According to r2SCAN+rVV10, C16H26Cl2N4O4Pt [P-1] has a mean atoms-in-molecules (AIM) charge on N of -0.57 e, a mean atoms-in-molecules (AIM) charge on H of 0.07 e, a mean atoms-in-molecules (AIM) charge on Pt of 1.28 e, a mean atoms-in-molecules (AIM) charge on C of 0.16 e, a mean atoms-in-molecules (AIM) charge on O of -0.65 e and a mean atoms-in-molecules (AIM) charge on Cl of -0.44 e.

At the r2SCAN level, rhombohedral Cl6CsPb2Tl [R3] shows a lowest optical-branch frequency at the BZ center (negative for an imaginary mode) of 31.25 1/cm.

At the r2SCAN level, tetragonal As4Ca2MgPd3 [P-4m2] shows an absolute value of the nuclear quadrupole coupling constant of magnesium of 0.307 MHz and a Mg NQR frequency ν_NQR (highest line) of 0.092 MHz.

At the r2SCAN level, tetragonal Gd5Mg3 [P4/mmm] shows a Gd-5d N(EF) per eV per Gd atom of 0.78 and a Gd-4f N(EF) per eV per Gd atom of 0.033.

At the r2SCAN level, triclinic AlCu5Pd4 [P-1] shows a CIELAB lightness L* of 83, an a* coordinate in CIELAB color space of 1, a colour coordinate b* of 5 and a CIELAB chroma of 5.

According to r2SCAN+rVV10 with HSE06 band edges, Se(Hg) in cubic HgMg3Se4 [P-43m] (in the growth that favours it most) (remark: further charges may be stable) has a defect formation energy E^f for a mid-gap Fermi level of 1.67 eV.

According to r2SCAN, orthorhombic Ag2Au3Sb [Cmmm] has a bulk modulus of 110 GPa.

According to r2SCAN+U+rVV10, Sr4Ti3O10 [I4/mmm] has a shear elastic modulus of 102 GPa and a Young's modulus E of 253 GPa.